{"formula": "palmierite-type Ba3(PO4)2", "xc": "GGA-PBE", "volume of the conventional unit cell (hexagonal axes) [Å³]": 592.0, "number of atoms in the cell": 39, "volume per atom [Å³]": 15.18}
{"formula": "K2ZnMo2O8·2H2O", "sg": "P-1", "xc": "r²SCAN+rVV10", "unit cell volume [Å³]": 242.6, "number of formula units Z": 1}
{"formula": "K1 Li1 Nb1 O6 Ta1", "sg": "R3", "xc": "SCAN", "unit-cell volume (hexagonal axes) [Å³]": 373.7, "number of atoms in the cell": 30}
{"formula": "Ca2 Hf1 Rh5 Si2", "sg": "P4/mbm", "xc": "r2SCAN meta-GGA", "cell volume (Z = 2) [Å³]": 331.6}
{"formula": "Ge2 P3 Sb1 Zn2", "sg": "C2", "xc": "GGA-PBEsol", "unit cell volume [Å³]": 344.6, "number of formula units Z": 2}
{"formula": "Ir1 O4 Sr1", "sg": "C2/c", "xc": "r2SCAN meta-GGA", "unit cell volume (24 atoms) [Å³]": 358.1}
{"formula": "As1 Ga5 P1 Sb3", "sg": "R3m", "xc": "HSE06 hybrid DFT", "volume of the unit cell (hexagonal axes) [Å³]": 778.4, "number of atoms in the cell": 30}
{"formula": "LiPd2Sn", "sg": "Fm-3m", "xc": "GGA-PBEsol", "conventional cell volume [Å³]": 245.2, "number of atoms in the cell": 16, "volume per atom [Å³]": 15.33}